orthorhombic CdCsSe3Sm [Cmcm, orthorhombic] (temp. 300 K) was studied in r2SCAN+rVV10, where its upper cut-off frequency enclosing 50% of the integrated spectral thermal conductivity κ(ω) for 100 nm grains equals 44 cm-1 and its upper cut-off frequency enclosing 90% of the integrated spectral thermal conductivity κ(ω) for 100 nm grains equals 130 cm-1. trigonal AgF6GaNi [P-31c, trigonal] (temp. 300 K) was studied in r2SCAN+U, where its upper cut-off frequency enclosing 50% of the integrated spectral thermal conductivity κ(ω) for 100 nm grains equals 55 cm-1 and its upper cut-off frequency enclosing 90% of the integrated spectral thermal conductivity κ(ω) for 100 nm grains equals 229 cm-1. A-type O5SiTm2 (temp. 300 K) was studied in r²SCAN, where its upper cut-off frequency enclosing 50% of the integrated spectral thermal conductivity κ(ω) for 100 nm grains equals 61 cm-1 and its upper cut-off frequency enclosing 90% of the integrated spectral thermal conductivity κ(ω) for 100 nm grains equals 226 cm-1. hexagonal InLa3MnS7 [P6_3, hexagonal] (temp. 600 K) was studied in r²SCAN, where its upper cut-off frequency enclosing 50% of the integrated spectral thermal conductivity κ(ω) for 100 nm grains equals 34 cm-1 and its upper cut-off frequency enclosing 90% of the integrated spectral thermal conductivity κ(ω) for 100 nm grains equals 82 cm-1. Within r²SCAN, rhombohedral NdO2Rb [R-3m, rhombohedral] (temp. 600 K) is found to have an upper cut-off frequency enclosing 50% of the integrated spectral thermal conductivity κ(ω) for 100 nm grains of 88 cm-1 and an upper cut-off frequency enclosing 90% of the integrated spectral thermal conductivity κ(ω) for 100 nm grains of 186 cm-1. orthorhombic B3CoLaO7 [Cmme, orthorhombic] (temp. 300 K) was studied in r2SCAN+U, where its upper cut-off frequency enclosing 50% of the integrated spectral thermal conductivity κ(ω) for 100 nm grains equals 168 cm-1 and its upper cut-off frequency enclosing 90% of the integrated spectral thermal conductivity κ(ω) for 100 nm grains equals 567 cm-1. CuB2S4O16 [P-1] (at 300 K) was studied in r²SCAN, where its upper cut-off frequency enclosing 50% of the integrated spectral thermal conductivity κ(ω) for 100 nm grains equals 66 cm-1. tetragonal CuO [I4/m, tetragonal] (temp. 600 K) was studied in r²SCAN, where its upper cut-off frequency enclosing 50% of the integrated spectral thermal conductivity κ(ω) for 100 nm grains equals 93 cm-1 and its upper cut-off frequency enclosing 90% of the integrated spectral thermal conductivity κ(ω) for 100 nm grains equals 240 cm-1. NiSnZr half-Heusler (temp. 600 K) was studied in r²SCAN, where its upper cut-off frequency enclosing 50% of the integrated spectral thermal conductivity κ(ω) for 100 nm grains equals 107 cm-1 and its upper cut-off frequency enclosing 90% of the integrated spectral thermal conductivity κ(ω) for 100 nm grains equals 179 cm-1. orthorhombic P4Sr3 [Fdd2, orthorhombic] (temp. 300 K) was studied in r2SCAN+rVV10, where its upper cut-off frequency enclosing 50% of the integrated spectral thermal conductivity κ(ω) for 100 nm grains equals 53 cm-1 and its upper cut-off frequency enclosing 90% of the integrated spectral thermal conductivity κ(ω) for 100 nm grains equals 114 cm-1. Within r2SCAN+rVV10, Mg3In2S6 [R3] (at 600 K) is found to have an upper cut-off frequency enclosing 50% of the integrated spectral thermal conductivity κ(ω) for 100 nm grains of 45 cm-1 and an upper cut-off frequency enclosing 90% of the integrated spectral thermal conductivity κ(ω) for 100 nm grains of 154 cm-1. Within r²SCAN, Ca3Si2P4 [P21/c] (at 600 K) is found to have an upper cut-off frequency enclosing 50% of the integrated spectral thermal conductivity κ(ω) for 100 nm grains of 78 cm-1 and an upper cut-off frequency enclosing 90% of the integrated spectral thermal conductivity κ(ω) for 100 nm grains of 166 cm-1. Within r²SCAN, monoclinic Mg3MnS4 [P2/c, monoclinic] (temp. 600 K) is found to have an upper cut-off frequency enclosing 50% of the integrated spectral thermal conductivity κ(ω) for 100 nm grains of 86 cm-1 and an upper cut-off frequency enclosing 90% of the integrated spectral thermal conductivity κ(ω) for 100 nm grains of 260 cm-1. ZrTeO5 [C2/c] (at 300 K) was studied in r²SCAN, where its upper cut-off frequency enclosing 50% of the integrated spectral thermal conductivity κ(ω) for 100 nm grains equals 114 cm-1 and its upper cut-off frequency enclosing 90% of the integrated spectral thermal conductivity κ(ω) for 100 nm grains equals 255 cm-1. Within r²SCAN, orthorhombic Lu2O5Zr [Cmcm, orthorhombic] (temp. 600 K) is found to have an upper cut-off frequency enclosing 50% of the integrated spectral thermal conductivity κ(ω) for 100 nm grains of 72 cm-1 and an upper cut-off frequency enclosing 90% of the integrated spectral thermal conductivity κ(ω) for 100 nm grains of 295 cm-1. trigonal Ag2FeO4Sc [P-3m1, trigonal] (temp. 300 K) was studied in r2SCAN+U, where its upper cut-off frequency enclosing 50% of the integrated spectral thermal conductivity κ(ω) for 100 nm grains equals 122 cm-1 and its upper cut-off frequency enclosing 90% of the integrated spectral thermal conductivity κ(ω) for 100 nm grains equals 300 cm-1.